DFT results

1. lanthanum stannate pyrochlore, wavelength: 193, thickness: 1200, diameter: 40, bias: 3, gap: HSE06, bands: semilocal: AMSET (on r²SCAN's bands) photodiode electron mobility μ_n 85.1 cm² V⁻¹ s⁻¹, photodiode hole mobility μ_h 7.3 cm² V⁻¹ s⁻¹
2. BiSbS3 [No. 62], wavelength: 520, thickness: 2000, diameter: 20, bias: 3, gap: HSE06, bands: semilocal: AMSET (on r²SCAN's bands) photodiode electron mobility μ_n 47.5 cm² V⁻¹ s⁻¹, photodiode hole mobility μ_h 6.6 cm² V⁻¹ s⁻¹